Calculated properties

- Al4BaIr (Pmma): DFT (PBEsol) transverse acoustic velocity vT in polycrystalline form 2.673 km s⁻¹, Debye characteristic temperature from elastic data 320.3 K
- GaInS2Te (Cc): hybrid DFT (HSE06) transverse acoustic velocity vT in polycrystalline form 1.786 km s⁻¹, Debye characteristic temperature from elastic data 191.6 K
- BaIn2S2Se2 (Cccm): DFT (PBEsol) transverse acoustic velocity vT in polycrystalline form 1.858 km s⁻¹, Debye characteristic temperature from elastic data 200.4 K
- ordered Lu2Te2.5S0.5 (Pm): PET-MAD-S 1.6 (machine-learned potential) transverse acoustic velocity vT in polycrystalline form 1.707 km s⁻¹, Debye characteristic temperature from elastic data 177.9 K
- HfMg3N6Zr2 (C2/m): PET-OMat-S (machine-learned potential) transverse acoustic velocity vT in polycrystalline form 4.438 km s⁻¹, Debye characteristic temperature from elastic data 646.8 K
- Cu3ScIn2O6 (C2/m): DFT (LDA) transverse acoustic velocity vT in polycrystalline form 2.536 km s⁻¹, Debye characteristic temperature from elastic data 363.8 K
- In5SnBiSb2Te (P1): MACE-MPA-0+D3(BJ) (machine-learned potential) transverse acoustic velocity vT in polycrystalline form 1.478 km s⁻¹, Debye characteristic temperature from elastic data 150.3 K
- AgSbO2 (P21/m): DFT (PBEsol) transverse acoustic velocity vT in polycrystalline form 1.483 km s⁻¹, Debye characteristic temperature from elastic data 191.4 K